Simulation summary

Calculations on orthorhombic Nd3NbO7 (space group Cmcm, #63) with r²SCAN yield a valence-band separation E$_{v1}$ − E$_{v2}$ of 0.07 eV.
With r²SCAN, we obtain for Mo$_2$AlNaO$_8$ (space group C2/c, #15) a valence-band separation E$_{v1}$ − E$_{v2}$ of 0.00 eV.
Calculations on IrSe$_2$ (space group Pnma, #62) with r²SCAN yield a valence-band separation E$_{v1}$ − E$_{v2}$ of 0.00 eV.
Calculations on PdAgO$_2$ (space group C2/m, #12) with r²SCAN yield a valence-band separation E$_{v1}$ − E$_{v2}$ of 0.42 eV.
Calculations on YPb$_2$SbO$_6$ (space group C2/m, #12) with r²SCAN yield a valence-band separation E$_{v1}$ − E$_{v2}$ of 0.34 eV.
With r²SCAN, we obtain for PbLi$_2$SiS$_4$ (space group I-42m, #121) a valence-band separation E$_{v1}$ − E$_{v2}$ of 0.25 eV.
With r2SCAN+rVV10, we obtain for C10H18N2O2 (space group P-1) a valence-band separation E$_{v1}$ − E$_{v2}$ of 0.07 eV.
With r2SCAN+rVV10, we obtain for CdHgGeSe$_4$ (space group I-4, #82) a valence-band separation E$_{v1}$ − E$_{v2}$ of 0.00 eV.